{"compound": "TlMnTe2", "space_group": "R3m", "method": "r²SCAN", "conventional cell volume (hexagonal axes) [Å³]": 351.0, "number of atoms in the cell": 12}
{"compound": "Ge2As2S2Te3", "space_group": "Cm", "method": "PET-OMat-S (machine-learned potential)", "conventional cell volume [Å³]": 497.4, "number of formula units Z": 2}
{"compound": "FeIr3", "space_group": "Pm-3m", "method": "r²SCAN", "conventional cell volume (Z = 1) [Å³]": 55.12}
{"compound": "SrLaSn2O6", "space_group": "R32", "method": "SevenNet-l3i5 (machine-learned potential)", "conventional cell volume (hexagonal axes, Z = 3) [Å³]": 435.5, "volume per atom [Å³]": 14.52}
{"compound": "YbNi2Ge2", "space_group": "I4/mmm", "method": "r²SCAN", "conventional cell volume [Å³]": 159.1, "number of atoms in the cell": 10}
{"compound": "Tl2Hg3Te4", "space_group": "C2/c", "method": "optB86b-vdW", "conventional cell volume (36 atoms) [Å³]": 1161, "volume per atom [Å³]": 32.26}
{"compound": "SrV3O7", "space_group": "Pmmn", "method": "r²SCAN+U", "conventional cell volume [Å³]": 298.5, "number of atoms in the cell": 22}
{"compound": "ε-VO(PO4)", "space_group": "Cc", "method": "r²SCAN", "conventional cell volume (Z = 4) [Å³]": 327.3}
{"compound": "SiSn", "space_group": "Fm-3m", "method": "r²SCAN", "conventional cell volume [Å³]": 177.4, "number of atoms in the cell": 8, "volume per atom [Å³]": 22.18}
{"compound": "Pd6Si", "space_group": "Cmcm", "method": "r²SCAN", "conventional cell volume (28 atoms) [Å³]": 413.3}
{"compound": "Ag2HgSbTe4", "space_group": "I-42m", "method": "r²SCAN", "conventional cell volume [Å³]": 555.9, "number of atoms in the cell": 16}
{"compound": "Mg3La3Pt2Pd", "space_group": "P-62m", "method": "PET-OMat-S (machine-learned potential)", "conventional cell volume (9 atoms) [Å³]": 215.2}
{"compound": "BeCd3S2Se2", "space_group": "R3m", "method": "BEEF-vdW", "conventional cell volume (hexagonal axes, Z = 3) [Å³]": 604.4}
{"compound": "Mn7O8(AsO4)", "space_group": "P-4m2", "method": "r²SCAN", "conventional cell volume (Z = 1) [Å³]": 227.4}
{"compound": "SrP6", "space_group": "Pm-3m", "method": "r²SCAN", "conventional cell volume [Å³]": 197.1, "number of atoms in the cell": 7}
{"compound": "Zn2SiGeP4", "space_group": "Pm", "method": "PET-OMAD-S (machine-learned potential)", "conventional cell volume [Å³]": 154.9, "number of formula units Z": 1}
{"compound": "TaAl", "space_group": "Pm-3m", "method": "EAM (force field)", "conventional cell volume (Z = 1) [Å³]": 36.20}
{"compound": "InZr4S8", "space_group": "F-43m", "method": "r²SCAN", "conventional cell volume [Å³]": 1204, "number of formula units Z": 4, "volume per atom [Å³]": 23.16}
{"compound": "MgCd3STe3", "space_group": "P3m1", "method": "r²SCAN", "conventional cell volume [Å³]": 256.5, "number of formula units Z": 1}
{"compound": "Co4Ni3", "space_group": "I4/mmm", "method": "GGA-PBEsol", "conventional cell volume [Å³]": 145.1, "number of formula units Z": 2, "volume per atom [Å³]": 10.37}
{"compound": "MgSe2", "space_group": "C2/m", "method": "HSE", "conventional cell volume (6 atoms) [Å³]": 148.8}
{"compound": "WReS4", "space_group": "Cm", "method": "optB88-vdW", "conventional cell volume [Å³]": 219.5, "number of formula units Z": 2}
{"compound": "K3Ag3P2", "space_group": "Pmmm", "method": "SevenNet-0 (machine-learned potential)", "conventional cell volume [Å³]": 289.3, "number of formula units Z": 1}
{"compound": "KNiFeF6", "space_group": "Pmmm", "method": "r²SCAN+U", "conventional cell volume [Å³]": 123.2, "number of formula units Z": 1}